Formula & Space group & Method & Volume of the unit cell (hexagonal axes, 6 atoms) [Å³] & Volume per atom [Å³] \\
\hline
alpha-germanium telluride & R3m & vdW-DF3-opt2 & 164.3 & 27.39 \\